Within r2SCAN+rVV10, Br2 I4 Pb3 in R3̄m is found to have an energy above hull of 16 meV/atom, a cohesive energy of 2.83 eV/atom, a density of 5.96 g/cm³ and a formation energy with spin-orbit coupling of -0.735 eV/atom.
Ba1 Be2 Cs2 F8 in R3̄m was studied in HSE, where its calculated band gap equals 9.4 eV.
Sr4Sn3O10 in I4/mmm was studied in r²SCAN, where its percent change of axes for 1 percent of volume (a) equals 0.34 and its percent change of axes for 1 percent of volume (c) equals 0.32.
An isolated Ga solute atom in chromium (Cr) in Im3̄m was studied in r²SCAN (remark: it replaces Cr), where its heat of solution from its element equals -0.25 eV, its heat of solution at saturation equals 0.01 eV and its change of volume equals 2.2 Å³ per solute atom.
Within r²SCAN, a-Y₂O₃–Al₂O₃–HfO₂ (63.7 mol% Y₂O₃, 13.3 mol% Al₂O₃, 23 mol% HfO₂) (remark: a learned potential made the glass) is found to have a static dielectric constant of 17.113.
Mo2CoAs3 in P63/mmc (compare: mixture) was studied in BEEF-vdW against the same mixture relaxed again, where its energy in BEEF-vdW above the mixture of its competing phases equals 40 meV per atom.
amorphous Ga27Ge18Se55 was studied in r2SCAN with HSE06's shift (remark: a learned potential made the glass), where its refractive index at 1550 nm equals 2.880.
Within r²SCAN, Pd1 Rh4 Y5 in P4/mmm is found to have an absorption of a small sphere in water (400 to 700 nm) of 25 μm²/μm³ and an absorption of a small sphere in water (700 to 1350 nm) of 6.1 μm²/μm³.